DFT results

At the HSE06 level, MgZrN$_{2}$ (space group I4$_{1}$/amd) shows a unit cell volume of 181.4 Å³ and a number of atoms in the cell of 16. At the r2SCAN level, La2Pt4Ge3As (space group P-4m2) shows a unit cell volume of 195.9 Å³ and a number of formula units Z of 1.